Simulation summary

ZnSbS (Pnma) / DFT-LDA / cell volume (Z = 4) 294.0 Å³ / volume per atom 24.50 Å³
ZnIn4Sb4S (R3m) / PET-OMat-S (machine-learned potential) / cell volume (hexagonal axes, 30 atoms) 1010 Å³ / volume per atom 33.67 Å³